DFT results

- hexagonal FeB in P6̄m2: r²SCAN (remark: the magnetic order is undecided) total magnetic moment 0.00 μB/formula unit
- V5Au in Cmmm: r²SCAN magnetic moment 0.00 μB/formula unit
- monoclinic AgAl₂Si₂As₅ in C2: r²SCAN total magnetic moment 0.00 μB per formula unit
- RuCo6 in Cmcm: vdW-DF-cx (remark: another spin order may be lower) net magnetic moment 8.29 μB per formula unit
- tetragonal BeB₄ in I4/m: r²SCAN total magnetic moment 0.00 μB/formula unit
- tetragonal Cu₂Cr₂PAs in P4mm: r²SCAN magnetic moment 0.11 μB per formula unit
- monoclinic Ca₁₆Bi₃₁ScO₆₄ in Cm: r2SCAN+rVV10 net moment per formula unit 0.00 μB
- tetragonal Cd₄MnTe₅ in I4̄: r²SCAN M_tot 0.00 μB per formula unit
- cubic FeCoRh₂ in Fm3̄m: r²SCAN total spin moment 7.55 μB/formula unit
- rhombohedral Co₂PdNi in R3̄m: GGA-PBEsol (remark: another spin order may be lower) net magnetic moment 4.21 μB per formula unit
- CrPt3 in P63/mmc: LDA (remark: other calculations of this phase find no net moment) total spin moment 2.34 μB per formula unit
- AgErS2 in R-3m: r²SCAN (remark: another spin order may be lower) magnetic moment per formula unit 3.0 μB